According to r²SCAN+rVV10, HgC12N6H8Br2 (P-1) has a mean Bader charge (Hg) of 0.85 e, a mean Bader charge (C) of 0.35 e, a mean Bader charge (N) of -0.82 e, a mean Bader charge (H) of 0.10 e and a mean Bader charge (Br) of -0.47 e.

At the DFT (r2SCAN) level, Cs3AuPb4 (Pmmn) shows a mean Bader charge (Cs) of 0.72 e, a mean Bader charge (Au) of -0.75 e and a mean Bader charge (Pb) of -0.35 e.

According to DFT (r2SCAN), TaB2 (I4_1/amd) has a mean Bader charge (Ta) of 1.57 e and a mean Bader charge (B) of -0.78 e.

According to DFT (r2SCAN), quaternary Heusler GaCoFeCr has a mean Bader charge (Cr) of 0.64 e, a mean Bader charge (Fe) of -0.29 e, a mean Bader charge (Co) of -0.36 e and a mean Bader charge (Ga) of 0.02 e.

According to r²SCAN+U, NpLiCsBr6 (P-31c) has a mean Bader charge (Cs) of 0.89 e, a mean Bader charge (Li) of 0.92 e, a mean Bader charge (Np) of 2.19 e and a mean Bader charge (Br) of -0.67 e.

At the r²SCAN+rVV10 level, TlKGeSe3 (C2/m) shows a mean Bader charge (K) of 0.83 e, a mean Bader charge (Tl) of 0.56 e, a mean Bader charge (Ge) of 1.01 e and a mean Bader charge (Se) of -0.80 e.

According to DFT (r2SCAN), CuZr4Ge (P4/mcc) has a mean Bader charge (Zr) of 0.76 e, a mean Bader charge (Cu) of -1.47 e and a mean Bader charge (Ge) of -1.57 e.

At the r²SCAN+rVV10 level, C18H8F16I2N4 (P-1) shows a mean Bader charge (C) of 0.72 e, a mean Bader charge (H) of 0.10 e, a mean Bader charge (N) of -0.89 e, a mean Bader charge (I) of 0.23 e and a mean Bader charge (F) of -0.66 e.

According to DFT (r2SCAN), Hf3Au2Ga4 (C2/m) has a mean Bader charge (Hf) of 1.44 e, a mean Bader charge (Au) of -1.48 e and a mean Bader charge (Ga) of -0.34 e.

At the r²SCAN+rVV10 level, CaAg2SiSe4 (I222) shows a mean Bader charge (Ag) of 0.32 e, a mean Bader charge (Ca) of 1.56 e, a mean Bader charge (Si) of 2.22 e and a mean Bader charge (Se) of -1.10 e.

According to DFT (r2SCAN), Fe2VTa (P4/mmm) has a mean Bader charge (Ta) of 0.71 e, a mean Bader charge (V) of 0.83 e and a mean Bader charge (Fe) of -0.77 e.

At the r²SCAN+rVV10 level, BiLa3As (Pnma) shows a mean Bader charge (La) of 1.20 e, a mean Bader charge (Bi) of -1.74 e and a mean Bader charge (As) of -1.85 e.

At the DFT (r2SCAN) level, Al2Ca5Si3O14 (C2/c) shows a mean Bader charge (Ca) of 1.60 e, a mean Bader charge (Al) of 2.61 e, a mean Bader charge (Si) of 3.32 e and a mean Bader charge (O) of -1.66 e.

At the DFT (r2SCAN) level, ZrNb (Pmmn) shows a mean Bader charge (Zr) of 0.46 e and a mean Bader charge (Nb) of -0.46 e.

At the DFT (r2SCAN) level, ZnBi4O9 (P2/c) shows a mean Bader charge (Bi) of 2.29 e, a mean Bader charge (Zn) of 1.36 e and a mean Bader charge (O) of -1.17 e.

According to DFT (r2SCAN), Zn6CuPtBa2 (R-3m) has a mean Bader charge (Ba) of 1.21 e, a mean Bader charge (Pt) of -1.37 e, a mean Bader charge (Cu) of -0.58 e and a mean Bader charge (Zn) of -0.08 e.

At the DFT (r2SCAN) level, Mn2SrAsP (I4mm) shows a mean Bader charge (Sr) of 1.49 e, a mean Bader charge (Mn) of 0.77 e, a mean Bader charge (As) of -1.46 e and a mean Bader charge (P) of -1.56 e.

At the DFT (r2SCAN) level, IrLa4Ge2 (C2/m) shows a mean Bader charge (La) of 1.26 e, a mean Bader charge (Ir) of -2.05 e and a mean Bader charge (Ge) of -1.49 e.

According to DFT (r2SCAN), LiTiTe2 (P-3m1) has a mean Bader charge (Li) of 0.89 e, a mean Bader charge (Ti) of 1.45 e and a mean Bader charge (Te) of -1.17 e.

According to DFT (r2SCAN), Ca3LaPd8 (R3m) has a mean Bader charge (Ca) of 1.36 e, a mean Bader charge (La) of 1.48 e and a mean Bader charge (Pd) of -0.70 e.

According to DFT (r2SCAN), Ga3ZrSc2 (Cmmm) has a mean Bader charge (Sc) of 1.35 e, a mean Bader charge (Zr) of 1.02 e and a mean Bader charge (Ga) of -1.24 e.

According to DFT (r2SCAN), ZnHf6Se2 (P-62m) has a mean Bader charge (Hf) of 0.80 e, a mean Bader charge (Zn) of -1.46 e and a mean Bader charge (Se) of -1.66 e.

At the DFT (r2SCAN) level, PtRhLa2 (P2_1/m) shows a mean Bader charge (La) of 1.40 e, a mean Bader charge (Rh) of -1.31 e and a mean Bader charge (Pt) of -1.50 e.

According to r²SCAN+U, LiMn(SO4)(OH) (P21/c) has a mean Bader charge (Li) of 0.91 e, a mean Bader charge (Mn) of 1.59 e, a mean Bader charge (H) of 0.60 e, a mean Bader charge (S) of 4.09 e and a mean Bader charge (O) of -1.44 e.